Calculated properties

With DFT-HSE06, we obtain for Ba2LuNbO6 [Fm-3m] a total spin moment of 0.00 μB/formula unit.
With DFT-PBEsol, we obtain for LuUC2 [R-3m] a total spin moment per formula unit of 0.00 μB.
Calculations on ScZrAu2Zn2 [P-3m1] with DFT-r2SCAN yield a total spin moment of 0.84 μB per formula unit.
With DFT-r2SCAN, we obtain for InAlSnO4 [Pc] a net magnetic moment of 0.00 μB/formula unit.
With rMS-RPBEl, we obtain for Mn2Ga2Si [P-3m1] a total magnetic moment of 4.41 μB per formula unit.
With r2SCAN+U, we obtain for FeHPO4 [Pnma] a magnetic moment of 0.00 μB per formula unit.
With HSEsol, we obtain for CaMgRu2O6 [P312] (remark: not the ground state) a total spin moment of 2.0 μB/formula unit.
With HSEsol, we obtain for Ni6In [R-3] (remark: another spin order may be lower) a net magnetic moment of 4.77 μB per formula unit.
With r2SCAN+rVV10, we obtain for CaY2Te3 [P-3m1] a net moment per formula unit of 0.00 μB.
Calculations on Mn2Fe5Pt [P4mm] with vdW-DF2 (remark: another spin order may be lower) yield a magnetic moment of 15.57 μB/formula unit.
With DFT-r2SCAN, we obtain for CdAl2O(BO3)2 [R32] a total magnetization of 0.00 μB per formula unit.
With DFT-PBE, we obtain for double perovskite Ba2ScSbO6 a total spin moment of 0.00 μB/formula unit.
Calculations on Mo3Al2Si4 [C2] with DFT-r2SCAN yield a total spin moment per formula unit of 0.00 μB.
Calculations on Mg3B2N4 [P2/c] with DFT-r2SCAN yield a net moment per formula unit of 0.00 μB.
With WC, we obtain for PbFe2F6 [P-31m] (remark: another spin order may be lower) a magnetic moment of 8.00 μB per formula unit.
With DFT-r2SCAN, we obtain for Li11Sm2Ir3 [P4/mmm] (remark: 4f moments left out) a magnetic moment per formula unit of 0.00 μB.